Calculated properties

r2SCAN meta-GGA run on La₂Ni₂In (P4/mbm, #127) finished: conventional cell volume (Z = 2) = 225.0 Å³, volume per atom = 22.50 Å³
r2SCAN+rVV10 run on pyrite PtP₂ finished: unit-cell volume (Z = 4) = 186.4 Å³, volume per atom = 15.53 Å³
SCAN run on ordered PtCd₀.₅Zn₀.₅ (Pmmm, #47) finished: volume of the conventional unit cell = 61.28 Å³, number of atoms in the cell = 4
rev-vdW-DF2 run on WSbBr (P-6m2) finished: cell volume (Z = 2) = 133.4 Å³
rVV10 run on CdAt₂ (R3̄m, #166) finished: cell volume (hexagonal axes, Z = 3) = 357.1 Å³
SevenNet-l3i5 (machine-learned potential) run on NaLiTa₂O₆ (R3, #146) finished: unit cell volume (hexagonal axes) = 373.9 Å³, number of atoms in the cell = 30, volume per atom = 12.46 Å³
DFT (PBE) run on AgSbF6 (Fm-3m) finished: conventional cell volume = 680.6 Å³, number of formula units Z = 4
optB86b-vdW run on InBrF₂ (C2/m, #12) finished: cell volume = 336.2 Å³, number of formula units Z = 4, volume per atom = 21.01 Å³